{"compound": "Al2SnO4", "space_group": "Ama2", "system": "holes", "method": "r²SCAN+SOC", "Seebeck coefficient at 900 K (doping 1e+18 per cm³) [μV/K]": 821, "Seebeck coefficient at 900 K (doping 1e+19 per cm³) [μV/K]": 622, "Seebeck coefficient at 900 K (doping 1e+20 per cm³) [μV/K]": 424, "Seebeck coefficient at 900 K (doping 1e+21 per cm³) [μV/K]": 227}